lanthanum iron nickel silicide (La2FeNiSi4) (space group Amm2) | r2SCAN meta-GGA | electric field gradient Vzz at Fe: 1.53 ×10²¹ V/m² | asymmetry parameter η of the Fe EFG tensor: 0.91 | electric field gradient Vzz at Ni: -0.98 ×10²¹ V/m² | asymmetry parameter η of the Ni EFG tensor: 0.20 | Ni quadrupolar coupling constant CQ (absolute value): 3.86 MHz | maximum nickel nuclear quadrupole resonance (NQR) frequency: 1.94 MHz
cesium magnesium vanadium chloride (CsMgVCl6) (space group C2) | r2SCAN+U+rVV10 | V–Cl nearest-neighbor distance: 2.38 angstrom | Mg–Cl nearest-neighbor distance: 2.48 angstrom | Cs–Cl nearest-neighbor distance: 3.41 angstrom
intermetallic Sc3Sn (space group Pm-3m) | r2SCAN meta-GGA | net magnetization: 0.67 μB per atom
tungsten aluminum germanide (W3Al4Ge2) (space group C2) | r2SCAN meta-GGA | C46: -5.6 GPa
hafnium tantalum silicide (HfTa3Si2) (space group Fmm2) | r2SCAN meta-GGA | computed band gap: 0.00 eV
Na6In2As3P (space group Cm) | HSE06 hybrid DFT | computed smallest direct gap: 1.143 eV
intermetallic LaScGa2Al2 (10-10) (space group P-3m1), terminated by GaAl over LaSc | r2SCAN meta-GGA | E_surf: 1.33 J/m2
Sn2Si5C (space group P3m1) | MACE-MPA-0 (machine-learned potential) | B0: 65 GPa
Sc8P3OS3 (space group R-3m) | r2SCAN meta-GGA | 400–700 nm absorption cross section per volume of a sphere in water in the small-particle limit: 23 μm²/μm³ | 700–1350 nm absorption cross section per volume of a sphere in water in the small-particle limit: 12 μm²/μm³
potassium silver iron chloride (KAgFeCl5) (space group C2/c) | r2SCAN+U+rVV10 | electron density-of-states effective mass: 15 m_e | Nc at 300 K: 1.5e+21 cm^-3 | energy offset of the next same-spin conduction band: 0.00 eV | valence-band hole effective mass: 3.0 m_e | hole DOS effective mass: 6.3 m_e | valence band effective density of states Nv at 300 K: 3.9e+20 cm^-3
a-O0.5714In0.1429Ga0.1429Zn0.1429, Se_{Ga} defect | HSE06 hybrid DFT (remark: this method missed its lab check; a learned potential made the glass; often inside a band) | σ of the vertical level E − EV over sites, q = +2 → +3: 0.29 eV | σ of the vertical level E − EV over sites, q = +1 → +2: 0.19 eV
TeSeO6 (space group R-3), +2.4% uniaxial deformation along [0001] | rev-vdW-DF2 | computed band gap: 0.49 eV
Cu3(SeO3)2Br2 (space group C2/m) | r2SCAN+rVV10 | me* along b: 0.66 m_e | me* (15° from a*): 5.0 m_e | electron mass 15° off the c-axis: 7.0 m_e
intermetallic CrMnAl2 (space group P4mm) | r2SCAN meta-GGA | spontaneous magnetization: 0.15 T | electron spin polarisation at εF: 35 %
intermetallic SrPt2Ga3 (space group P6/mmm) | r2SCAN meta-GGA | B0: 106 GPa
cubic CdS(110)/cubic Y2Ti2O7(110) | r2SCAN+rVV10 | separation work: 0.505 J/m2 | shortest nearest-neighbour distance across the interface: 2.22 angstrom | interfacial dipole: 1.06 eV
intermetallic Au4InBi (space group Cmcm) | r2SCAN meta-GGA | 400–700 nm absorption cross section per volume of a sphere in water in the small-particle limit: 14 μm²/μm³ | 700–1350 nm absorption cross section per volume of a sphere in water in the small-particle limit: 2.8 μm²/μm³
hafnium niobium carbide (Hf2Nb2C3) (space group C2/m), (001) facet, terminated by Nb over C | r2SCAN meta-GGA | Nb surface-atom displacement along the outward normal, referenced to the slab center: -0.14 angstrom
cubic LaMg(100)/tetragonal FeNi(001) | r2SCAN+rVV10 | separation work: 3.06 J/m2 | shortest nearest-neighbour distance across the interface: 2.50 angstrom | contact potential difference (CPD): -2.01 eV
ordered Hg0.25Zn0.75Se (space group Pmn2_1), Li_{Zn} defect, Wyck. 4b, frac. coords. 0.25 0.34 0.49 | r2SCAN+rVV10 with HSE06 band edges | transition level ε(0/1-) measured from the VBM: 0.06 eV | transition level ε(0/1-) measured down from the CBM: 1.63 eV
intermetallic Gd3Co4Sn13 (space group Pm-3n) | r2SCAN meta-GGA | B0: 89 GPa
intermetallic TaGa3 (space group I4/mmm) | r2SCAN meta-GGA | a-axis resistivity at 300 K: 26 uOhm cm | resistivity ρc at T = 300 K: 31 uOhm cm
barium silver nitride (BaAgN) (space group C2/m), temp. 300 K | r2SCAN+rVV10 | frequency ω at which the normalized cumulative κL of 100 nm grains reaches 50%: 45 cm^-1 | frequency ω at which the normalized cumulative κL of 100 nm grains reaches 90%: 121 cm^-1
intermetallic La3Ni2 (space group C2/m) | r2SCAN meta-GGA | closest Ni–Ni contact distance: 2.73 angstrom | La–Ni nearest-neighbor distance: 2.79 angstrom
vanadium rhenium selenide (VReSe4) (space group Cm), at a pressure of 6 GPa | PBEsol+DMFT | maximum PM-phase persistent d-shell moment: 0.127 μ_B | maximum short-time (τ = 0) d-shell moment: 1.776 μ_B | quasiparticle mass enhancement: 1.081
palladium germanide (Pd5Ge) (space group C2/m), (110) facet, 4.4 Å slab | HSE06 hybrid DFT (remark: doubtful: it includes the strain energy of another functional's geometry) | E_surf: 1.32 J/m2
zabuyelite (dilithium carbonate) (space group C2/c) | r2SCAN meta-GGA | electric field gradient Vzz at Li: 0.075 ×10²¹ V/m² | asymmetry parameter η of the Li EFG tensor: 0.90 | Li quadrupolar coupling constant CQ (absolute value): 0.073 MHz | maximum lithium nuclear quadrupole resonance (NQR) frequency: 0.041 MHz | electric field gradient Vzz at C: 3.16 ×10²¹ V/m² | asymmetry parameter η of the C EFG tensor: 0.13
Ag(111) on Nb2O5(110) (B-type pentoxide structure) | r2SCAN+rVV10 (remark: this method failed a lab check: a work of adhesion's change between two substrates) | ideal work of separation (W_sep): 0.73 J/m2 | work of adhesion (lesser of the work of separation and twice the metal surface energy): 0.73 J/m2 | contact angle: 114 °
Ta4Rh3 (space group P6/mmm) | r2SCAN meta-GGA | mean atoms-in-molecules (AIM) basin volume for Ta: 15.7 Å³ | mean atoms-in-molecules (AIM) basin volume for Rh: 16.8 Å³
Y4SbSe3 (space group I4/mmm) | r2SCAN+rVV10 | VLT (10 nm film): 79 % | width of the hyperbolic frequency range: 0.00 eV | average interband ε₂ between 800 and 2500 nm: 2.9
Sc2RhAl (space group Fm-3m) | r2SCAN meta-GGA | shear elastic modulus: 43 GPa | Young's modulus of elasticity: 114 GPa
molybdic oxide (space group Pna2_1) | HSE06 hybrid DFT | computed band gap: 3.08 eV; vs observed: MoO3 (Pnma): optical gap 3.05 eV (approximate)